Simulation summary

| Crystal | Space group | Functional | μ_0M_s [T] | Spin polarization at the Fermi level [%] |
|---|---|---|---|---|
| cubic Co₃Ni | Pm3̄m | r²SCAN | 1.71 | -67 |